In3Rh in P42/mnm, tetragonal
functional: r²SCAN
E_hull: 0.0 meV/atom
atomisation energy per atom: 3.55 eV atom⁻¹
electronic DOS g(EF): 0.19 per eV per atom
Sommerfeld constant without mass enhancement: 1.80 mJ/(mol K²)
crystallographic density Dx: 8.37 g cm⁻³

Bi5MnCe3 in P63/mcm, hexagonal
functional: r²SCAN+rVV10
E_hull: 25 meV/atom
atomisation energy per atom: 4.00 eV atom⁻¹
electronic DOS g(EF): 0.65 per eV per atom
Sommerfeld constant without mass enhancement: 13.86 mJ/(mol K²)
crystallographic density Dx: 9.78 g cm⁻³
spin-orbit-corrected formation energy per atom: -0.763 eV atom⁻¹

Ru5Mn in Cm, monoclinic
functional: r²SCAN
E_hull: 30 meV/atom
atomisation energy per atom: 5.80 eV atom⁻¹
electronic DOS g(EF): 0.80 per eV per atom
Sommerfeld constant without mass enhancement: 11.34 mJ/(mol K²)
crystallographic density Dx: 11.52 g cm⁻³

NiMgY in C2/m, monoclinic
functional: r²SCAN
E_hull: 15 meV/atom
atomisation energy per atom: 3.77 eV atom⁻¹
electronic DOS g(EF): 0.67 per eV per atom
Sommerfeld constant without mass enhancement: 4.77 mJ/(mol K²)
crystallographic density Dx: 4.63 g cm⁻³